DFT results

| compound | space group | method | remark | result | observed |
|---|---|---|---|---|---|
| Mg₅SSeTe₃ | R3m, no. 160 | HSE | - | calculated density 3.427 g cm⁻³; average nearest-neighbor distance 2.625 angstrom; cell length a 4.376 angstrom; lattice parameter c 53.94 angstrom; mean distance d_avg of the 4 nearest atoms from the Mg site 2.690 angstrom | - |
| CrAg3S4 | P-43m | r²SCAN | - | calculated density 3.843 g cm⁻³; average nearest-neighbor distance 2.323 angstrom; cell length a 6.016 angstrom; mean distance d_avg of the 4 nearest atoms from the S site 2.431 angstrom | - |
| TeV₂ | P4/nmm, no. 129 | r2SCAN+rVV10 | - | calculated density 6.93 g cm⁻³ | - |
| Nd2Ti3O8Cl2 | Pbcn | r2SCAN+rVV10 | - | calculated density 4.93 g cm⁻³; signed distance to the hull of all other phases (positive above) -5 meV/atom | - |
| C₉H₁₆N₂O₄S | P2₁, no. 4 | r2SCAN+rVV10 | - | calculated density 1.56 g cm⁻³ | - |
| Al₂MgSnZn | I4mm, no. 107 | r²SCAN | - | calculated density 4.259 g cm⁻³; average nearest-neighbor distance 2.651 angstrom; cell length a 4.184 angstrom; lattice parameter c 11.69 angstrom; mean distance d_avg of the 5 nearest atoms from the Sn site 2.748 angstrom | - |
| CdClI₂ | C2, no. 5 | GGA-PBEsol | - | calculated density 4.180 g cm⁻³; average nearest-neighbor distance 2.619 angstrom; cell length a 12.68 angstrom; b-axis lattice constant 6.289 angstrom; lattice parameter c 9.868 angstrom; conventional-cell β 125.8 ° | - |
| InPb | I4₁md, no. 109 | r²SCAN | - | calculated density 8.93 g cm⁻³; cohesive energy 2.58 eV/atom; electronic density of states at the Fermi level N(E_F) 0.37 per eV per atom | - |
| AsRuV | Pnma, no. 62 | r²SCAN | - | calculated density 8.60 g cm⁻³; cohesive energy 5.06 eV/atom; electronic density of states at the Fermi level N(E_F) 0.145 per eV per atom | - |
| Nb₃O₆Ti | R3̄, no. 148 | r2SCAN+U | - | calculated density 5.36 g cm⁻³; signed distance to the hull of all other phases (positive above) -42 meV/atom | - |
| CeCmPo₆ | Amm2, no. 38 | r2SCAN+rVV10 | - | calculated density 9.94 g cm⁻³ | - |
| CsN₆TaW₂ | I4₁/amd, no. 141 | r²SCAN | - | calculated density 5.25 g cm⁻³; signed distance to the hull of all other phases (positive above) 52 meV/atom; cohesive energy 6.02 eV/atom | - |
| Te₇₉Sb₂₁ glass | - | r2SCAN+rVV10 | a learned potential made the glass | mass density (ρ) 5.873 g cm⁻³; E-modulus 21.830 GPa; average number of nearest neighbors per atom 2.522; average bond distance 2.895 angstrom; formation energy 0.054 eV/atom | - |
| AgCa₃Sn₃ | C2/m, no. 12 | r²SCAN | - | calculated density 4.95 g cm⁻³; signed distance to the hull of all other phases (positive above) -2 meV/atom; cohesive energy 3.36 eV/atom; electronic density of states at the Fermi level N(E_F) 0.24 per eV per atom | - |
| Br₃LuTb | Pbam, no. 55 | r2SCAN+rVV10 | - | calculated density 5.69 g cm⁻³; signed distance to the hull of all other phases (positive above) 34 meV/atom | - |
| Se₇₈Ge₁₄As₈ glass | - | r2SCAN+rVV10 | a learned potential made the glass | mass density (ρ) 4.18 g cm⁻³ | - |
| Co₃MnSi₄ | R3, no. 146 | r²SCAN | - | calculated density 6.62 g cm⁻³; signed distance to the hull of all other phases (positive above) 33 meV/atom; cohesive energy 4.91 eV/atom; electronic density of states at the Fermi level N(E_F) 0.07 per eV per atom | - |
| BeCO3 | R-3c | r²SCAN | - | calculated density 3.21 g cm⁻³; signed distance to the hull of all other phases (positive above) 271 meV/atom; cohesive energy 5.75 eV/atom | - |
| gray antimony (Sb) | - | rev-vdW-DF2 | - | calculated density 6.45 g cm⁻³; electronic density of states at the Fermi level N(E_F) 0.08 per eV per atom | density = 6.697 g/cm³ (α (rhombohedral), 299 K) |
| AlO₈TlW₂ | P3̄m1, no. 164 | r2SCAN+rVV10 | - | calculated density 6.24 g cm⁻³; signed distance to the hull of all other phases (positive above) 45 meV/atom; cohesive energy 6.17 eV/atom | - |
| Mn₇Mo₂Ti₄ | R3̄m, no. 166 | GGA-PBEsol | - | calculated density 7.67 g cm⁻³; signed distance to the hull of all other phases (positive above) 21 meV/atom; electronic density of states at the Fermi level N(E_F) 1.40 per eV per atom | - |
| Ga₈O₁₉Sr₈ | Cm, no. 8 | r²SCAN | - | calculated density 5.46 g cm⁻³; signed distance to the hull of all other phases (positive above) 50 meV/atom; cohesive energy 5.11 eV/atom | - |
| B₆ScW₂ | P6/mmm, no. 191 | r²SCAN | - | calculated density 9.883 g cm⁻³; average nearest-neighbor distance 1.978 angstrom; cell length a 5.312 angstrom; lattice parameter c 3.283 angstrom; mean distance d_avg of the 12 nearest atoms from the W site 2.412 angstrom | - |
| Y4Fe3C5 | C2/m | r²SCAN | - | calculated density 5.31 g cm⁻³ | - |